According to r²SCAN, NaNbO2F2 in P21/c has a conventional cell volume of 318.2 Å³, a number of formula units Z of 4 and a volume per atom of 13.26 Å³.
According to SevenNet-l3i5 (machine-learned potential), YSc2N3 in Immm has a cell volume V of 152.4 Å³ and a number of atoms in the cell of 12.
At the r²SCAN level, YWO4 in Cmmm shows a conventional cell volume of 156.4 Å³ and a number of formula units Z of 2.
According to HSE06, La6Sn2ON in Fm-3m has a cell volume V (40 atoms) of 1044 Å³.
According to r²SCAN, Zr3Ti3CoSeS in P-6 has a conventional cell volume (Z = 1) of 150.6 Å³.
According to SevenNet-0 (machine-learned potential), Ni3AuN in Pm-3m has a volume of the conventional unit cell (Z = 1) of 55.99 Å³ and a volume per atom of 11.20 Å³.
According to r²SCAN, LiBiGeO4 in I-4 has a unit-cell volume of 173.5 Å³, a number of formula units Z of 2 and a volume per atom of 12.39 Å³.
According to PET-OMATPES (a learned potential that was trained on r2SCAN), at its own relaxed structure and not DFT's, K2O2 in Cmce has a unit cell volume of 303.0 Å³ and a number of formula units Z of 4.
At the r²SCAN level, SiSn in R-3m shows a cell volume (hexagonal axes) of 325.3 Å³ and a number of formula units Z of 6.
According to GGA-PBEsol, Nb2O3 in R-3c has a unit cell volume (hexagonal axes) of 341.7 Å³ and a number of atoms in the cell of 30.
At the GGA-PBEsol level, cubic RbNiF3 in Pm-3m shows a unit cell volume (5 atoms) of 65.92 Å³.
At the r²SCAN level, As2O5 in P212121 shows a unit cell volume of 342.7 Å³ and a number of atoms in the cell of 28.
At the r2SCAN+rVV10 level, NbP in Fm-3m shows a unit cell volume (Z = 4) of 129.1 Å³.
At the mBEEF level, AuAg5 in P4/mmm shows a unit cell volume (Z = 1) of 104.0 Å³.
At the r²SCAN level, HgMgZnS3 in Cm shows a volume of the conventional unit cell (24 atoms) of 543.9 Å³.
According to PET-MAD-S 1.6 (machine-learned potential), ZrTi3Si8 in Amm2 has a volume of the conventional unit cell (24 atoms) of 355.2 Å³.